{"compound": "monoclinic CoSr2O3", "space_group": "#12", "method": "r²SCAN", "energy relative to competing phases [meV atom⁻¹]": 1}
{"compound": "cubic IrCaH3", "space_group": "#221", "method": "r²SCAN", "energy relative to competing phases [meV atom⁻¹]": 85, "Fermi-level density of states [per eV per atom]": 0.15}
{"compound": "trigonal NaScS2O8", "space_group": "#143", "method": "r²SCAN+rVV10", "energy relative to competing phases [meV atom⁻¹]": 39}
{"compound": "monoclinic Cs2TeSeS", "space_group": "#9", "method": "r²SCAN+rVV10", "energy relative to competing phases [meV atom⁻¹]": 3}
{"compound": "tetragonal Cd4RbAs3", "space_group": "#123", "method": "r²SCAN+rVV10", "energy relative to competing phases [meV atom⁻¹]": 6}
{"compound": "monoclinic BeIF", "space_group": "#14", "method": "HSE06+D3", "energy relative to competing phases [meV atom⁻¹]": 37}
{"compound": "hexagonal Li3S", "space_group": "#176", "method": "r²SCAN", "energy relative to competing phases [meV atom⁻¹]": 112, "Fermi-level density of states [per eV per atom]": 0.07}
{"compound": "tetragonal ZnMnSi2As4", "space_group": "#82", "method": "r²SCAN", "energy relative to competing phases [meV atom⁻¹]": 34}
{"compound": "orthorhombic ScMgLuSe4", "space_group": "#74", "method": "r²SCAN", "energy relative to competing phases [meV atom⁻¹]": 3}
{"compound": "orthorhombic SrI2", "space_group": "#62", "method": "r²SCAN+rVV10", "energy relative to competing phases [meV atom⁻¹]": 22}
{"compound": "Li2MnTeSe", "space_group": "I212121", "method": "r²SCAN", "energy relative to competing phases [meV atom⁻¹]": 35}
{"compound": "triclinic C4S4F6", "space_group": "#2", "method": "r²SCAN+D4", "energy relative to competing phases [meV atom⁻¹]": 261}